Simulation summary

* barium calcium tantalum oxide (Ba₂CaTaO₆) [#12]: r2SCAN cell volume V (Z = 2) 308.7 Å³
* Sb₂Se₂Te [#160]: LDA cell volume V (hexagonal axes, 15 atoms) 416.2 Å³, volume per atom 27.75 Å³
* GaBeON [#29]: HSE06 cell volume V 145.3 Å³, number of atoms in the cell 16, volume per atom 9.080 Å³
* lanthanum iron telluride (LaFeTe₃) [#221]: PBE cell volume V (Z = 1) 141.4 Å³
* magnesium mercury platinum silicide (MgHgPt₃Si) [#160]: HSE06 cell volume V (hexagonal axes) 294.6 Å³, number of atoms in the cell 18
* Co₂NiRuAl₄ intermetallic [#25]: PBEsol cell volume V 95.19 Å³, number of atoms in the cell 8
* paradamite (Zn₂AsO₅H): r2SCAN cell volume V (Z = 2) 207.5 Å³
* magnesium yttrium nitride (MgY₂N) [#194]: r2SCAN cell volume V 177.3 Å³, number of atoms in the cell 8
* CdKFCl₂ [#11]: PBEsol cell volume V (10 atoms) 249.6 Å³
* VIrMn intermetallic [#194]: PBEsol cell volume V 74.09 Å³, number of formula units Z 2
* YbPd2Si [Pnma]: PET-OMat-S (machine-learned potential) cell volume V 276.3 Å³, number of formula units Z 4
* InAl₈ intermetallic [#139]: SevenNet-0 (machine-learned potential) cell volume V 317.8 Å³, number of formula units Z 2
* barium calcium lanthanum oxide (BaCaLa₂O₅) [#71]: r2SCAN+D3(BJ)-ATM cell volume V (Z = 2) 308.4 Å³
* Ba2N [R-3m]: PET-OMAD-S (machine-learned potential) cell volume V (hexagonal axes, Z = 3) 315.5 Å³
* indium aluminum phosphide (InAlP₂) [#156]: PBE cell volume V 188.3 Å³, number of formula units Z 2
* Cs2KMnF6 [Fm-3m]: PBEsol cell volume V 727.2 Å³, number of formula units Z 4
* ordered CuGe₂Sb₂.₅As₀.₅ [#8]: HSEsol+SOC cell volume V (24 atoms) 622.1 Å³
* MgZnSe2 [P-6m2]: PBEsol cell volume V (4 atoms) 92.68 Å³, volume per atom 23.17 Å³
* La2Al3In [Pmm2]: PBE cell volume V 152.8 Å³, number of atoms in the cell 6, volume per atom 25.46 Å³
* AlGaAs2 [P3m1]: LDA cell volume V 89.19 Å³, number of atoms in the cell 4
* Sc₂NAs [#166]: OFR2 cell volume V (hexagonal axes) 182.0 Å³, number of atoms in the cell 12, volume per atom 15.17 Å³
* full-Heusler Ga₂IrLi: LDA cell volume V 212.6 Å³, number of formula units Z 4
* gallium chromium molybdenum telluride (GaCrMoTe₄) [#156]: r2SCAN+rVV10 cell volume V (Z = 1) 192.2 Å³, volume per atom 27.45 Å³
* cubic Y₂O₃ [#206]: HSE06 cell volume V 1187 Å³, number of atoms in the cell 80, volume per atom 14.84 Å³
* barium platinum nitride (BaPtN) [#63]: r2SCAN cell volume V 277.1 Å³, number of formula units Z 4
* zinc beryllium selenide (ZnBe₃Se₄) [#215]: r2SCAN cell volume V (Z = 1) 148.3 Å³, volume per atom 18.54 Å³
* 84R-SiC [#160]: GAM cell volume V (hexagonal axes, 168 atoms) 1721 Å³
* SrPtAuSn₂ intermetallic [#129]: PET-OMAD-S (machine-learned potential) cell volume V (Z = 2) 234.6 Å³, volume per atom 23.46 Å³
* α-BiB₃O₆ [#5]: PBEsol, at 300 K with vibrations, on the crystal relaxed again in that cell volume V 236.6 Å³, number of formula units Z 2
* BiBaS₂F [#39]: r2SCAN+rVV10 cell volume V 498.0 Å³, number of atoms in the cell 20
* Nb5VMo2 [C2]: r2SCAN cell volume V (16 atoms) 268.9 Å³, volume per atom 16.81 Å³
* LiVO3 [R-3]: r2SCAN cell volume V (hexagonal axes, Z = 6) 289.1 Å³